DFT results

thortveitite (Sc2Si2O7) (C2/m) | HSE | ΔH<sub>f</sub> -3.34 eV per atom
orthorhombic LaPdZn<sub>2</sub>In (Imm2) | r²SCAN | ΔH<sub>f</sub> -0.56 eV per atom
monoclinic Rb<sub>3</sub>Np<sub>2</sub>HfS<sub>6</sub> (C2/m) | r2SCAN+rVV10 | ΔH<sub>f</sub> -1.82 eV per atom
hexagonal cobalt cyanamide (P6<sub>3</sub>/mmc) | PET-OMat-S (machine-learned potential) | ΔH<sub>f</sub> 0.19 eV per atom
NaLa2AlS5 (Cmc21) | r²SCAN | ΔH<sub>f</sub> -2.00 eV per atom
triclinic Hf<sub>2</sub>V<sub>7</sub>C<sub>6</sub> (P1) | GGA-PBEsol | ΔH<sub>f</sub> -0.57 eV per atom
orthorhombic HfNbC<sub>2</sub> (Pmmn) | HSE (remark: doubtful: it includes the strain energy of another functional's geometry) | ΔH<sub>f</sub> -0.89 eV per atom
monoclinic Ca<sub>2</sub>SnPb<sub>3</sub>Te<sub>6</sub> (C2) | LDA | ΔH<sub>f</sub> -0.79 eV per atom
monoclinic BaSF<sub>6</sub> (C2) | GGA-PBEsol | ΔH<sub>f</sub> -2.44 eV per atom
monoclinic Mg<sub>4</sub>CuGa (C2/c) | GGA-PBEsol | ΔH<sub>f</sub> -0.09 eV per atom
trigonal Ca<sub>2</sub>PbS<sub>3</sub> (P-3m1) | r2SCAN+rVV10 | ΔH<sub>f</sub> -1.87 eV per atom
(In<sub>0.375</sub>Ga<sub>0.625</sub>)<sub>2</sub>O<sub>3</sub> (R-3c), disordered solid solution | r²SCAN | ΔH<sub>f</sub> -1.94 eV per atom
monoclinic RbAg<sub>2</sub>Te<sub>2</sub> (P2<sub>1</sub>/m) | r2SCAN+rVV10 | ΔH<sub>f</sub> -0.48 eV per atom
SrCo2GeN (Cmcm) | r²SCAN | ΔH<sub>f</sub> -0.41 eV per atom
orthorhombic ErNiGe (Pnma) | r²SCAN | ΔH<sub>f</sub> -0.86 eV per atom
monoclinic WVN (C2/m) | r2SCAN+SOC | ΔH<sub>f</sub> -0.53 eV per atom
NaCa2SbCl8 (P2/m) | r2SCAN+rVV10 | ΔH<sub>f</sub> -2.09 eV per atom
monoclinic Au<sub>8</sub>Sn<sub>3</sub> (C2/m) | r²SCAN | ΔH<sub>f</sub> -0.02 eV per atom
cubic La<sub>2</sub>AgZn<sub>6</sub> (Fm-3m) | r²SCAN | ΔH<sub>f</sub> -0.27 eV per atom
RbKTe5 (Cm) | AM05+SOC (remark: doubtful: it includes the strain energy of another functional's geometry) | ΔH<sub>f</sub> -0.50 eV per atom
tetragonal Ti<sub>2</sub>NbPd<sub>9</sub> (P4/mmm) | r²SCAN | ΔH<sub>f</sub> -0.53 eV per atom
tetragonal Hf<sub>5</sub>Fe<sub>4</sub>Ir (P4/mmm) | r²SCAN | ΔH<sub>f</sub> -0.32 eV per atom
tetragonal VFe<sub>2</sub>Ni<sub>9</sub> (P4/mmm) | r²SCAN | ΔH<sub>f</sub> -0.14 eV per atom
Th5SnO12 (Pca21) | HSE | ΔH<sub>f</sub> -3.62 eV per atom